DFT results

Calculations on CuAlSn2O6 (space group R3) with r²SCAN yield a lowest optical phonon frequency at Γ (imaginary shown as negative) of 96.74 cm^-1.
Calculations on BaCdAg2Zn (space group F222) with r²SCAN yield a lowest optical phonon frequency at Γ (imaginary shown as negative) of 48.47 cm^-1.
With HSE, we obtain for the La-Ni-Au-Ga compound LaNiAuGa (space group No. 160) a lowest optical phonon frequency at Γ (imaginary shown as negative) of 87.98 cm^-1.
With SevenNet-0 (machine-learned potential), we obtain for Ag₅InF₈ (silver indium fluoride) (space group No. 82) a lowest optical phonon frequency at Γ (imaginary shown as negative) of 32.33 cm^-1.
With HSE, we obtain for Y2RhGe (space group Amm2) a lowest optical phonon frequency at Γ (imaginary shown as negative) of 74.64 cm^-1.
With HISS, we obtain for Cu3Ga (space group Fm-3m) a lowest optical phonon frequency at Γ (imaginary shown as negative) of 151.7 cm^-1.
Calculations on ordered Hf₀.₅Zr₀.₅Se₂ (space group No. 12) with r2SCAN+rVV10 yield a lowest optical phonon frequency at Γ (imaginary shown as negative) of 59.71 cm^-1.
Calculations on the Ba-Mg-Au compound BaMg₂Au₃ (space group No. 123) with PET-OMat-S (machine-learned potential) yield a lowest optical phonon frequency at Γ (imaginary shown as negative) of 42.26 cm^-1.
With PET-OMAD-S (machine-learned potential), we obtain for In2Se (space group P-3m1) (on the lattice of In2Te) a lowest optical phonon frequency at Γ (imaginary shown as negative) of 63.32 cm^-1.
With r²SCAN, we obtain for Ba2RuRhPb2 (space group P-4m2) a lowest optical phonon frequency at Γ (imaginary shown as negative) of 53.83 cm^-1.
Calculations on Li3NbO4 (space group I-42m) with GAM yield a lowest optical phonon frequency at Γ (imaginary shown as negative) of 247.6 cm^-1, a mean high-frequency relative permittivity of 3.042, a static refractive index n(0) averaged over directions of 1.744 and an optical birefringence (extraordinary minus ordinary) of -0.009.
Calculations on Cs2TeCl4I2 (space group I4/mmm) (at 4.5 GPa) with GGA-PBEsol yield a lowest optical phonon frequency at Γ (imaginary shown as negative) of 31.76 cm^-1, a mean high-frequency relative permittivity of 6.255 and a static refractive index n(0) averaged over directions of 2.501.
With rVV10, we obtain for PF3 (space group Ama2) a lowest optical phonon frequency at Γ (imaginary shown as negative) of 41.06 cm^-1.
Calculations on the Nb-Ni-Al compound NbNi₂Al (space group No. 194) with GGA-PBEsol yield a lowest optical phonon frequency at Γ (imaginary shown as negative) of 118.5 cm^-1.
With PET-OMat-S (machine-learned potential), we obtain for the Ba-Ag-Ga compound BaAg₃Ga (space group No. 107) a lowest optical phonon frequency at Γ (imaginary shown as negative) of 29.46 cm^-1.
With HSE, we obtain for the V-W-Au-Pt compound VWAuPt (space group No. 47) a lowest optical phonon frequency at Γ (imaginary shown as negative) of 65.24 cm^-1.
With PET-OMAD-S (machine-learned potential), we obtain for the Ba-Sr-Ag compound Ba₂SrAg (space group No. 99) a lowest optical phonon frequency at Γ (imaginary shown as negative) of 37.19 cm^-1.
Calculations on TlClBr2 (space group P1) with r2SCAN+D3(BJ) yield a lowest optical phonon frequency at Γ (imaginary shown as negative) of 35.53 cm^-1.
Calculations on SrZnOS (strontium zinc oxysulfide) (space group No. 186) with GGA-PBEsol yield a lowest optical phonon frequency at Γ (imaginary shown as negative) of 62.28 cm^-1, a mean high-frequency relative permittivity of 4.910, an isotropic average of the lattice thermal conductivity tensor at 300 K of 5.486 W/(m·K), a κL perpendicular to c at 300 K of 5.875 W/(m·K), a c-axis phonon thermal conductivity κph at T = 300 K of 4.709 W/(m·K) and a direction-averaged lattice contribution to the thermal conductivity at 300 K with every element isotopically pure of 5.586 W/(m·K).
With GGA-PBEsol, we obtain for Ca2NF (space group R-3m) a lowest optical phonon frequency at Γ (imaginary shown as negative) of 133.4 cm^-1, an isotropic average of the lattice thermal conductivity tensor at 300 K of 4.992 W/(m·K), a κL perpendicular to c at 300 K of 6.021 W/(m·K), a c-axis phonon thermal conductivity κph at T = 300 K of 2.935 W/(m·K) and a direction-averaged lattice contribution to the thermal conductivity at 300 K with every element isotopically pure of 5.041 W/(m·K).
Calculations on the Co-Fe compound Co₂Fe₃ (space group No. 12) (+2.4% (001) biaxial strain, out-of-plane dimension fixed) with MEAM (force field) yield a lowest optical phonon frequency at Γ (imaginary shown as negative) of 86.45 cm^-1.
Calculations on HBr phase III (space group Cmc21) with PET-MAD-S 1.6+D3(BJ) (machine-learned potential) yield a lowest optical phonon frequency at Γ (imaginary shown as negative) of 39.70 cm^-1.
Calculations on Al₃CN₂Ti₆ (space group No. 12) (with the lattice vectors of Hf₆Al₃CN₂) with r²SCAN yield a lowest optical phonon frequency at Γ (imaginary shown as negative) of 125.8 cm^-1.
With GGA-PBEsol, we obtain for RuNi2Pt2Pd (space group P4/mmm) a lowest optical phonon frequency at Γ (imaginary shown as negative) of 84.10 cm^-1.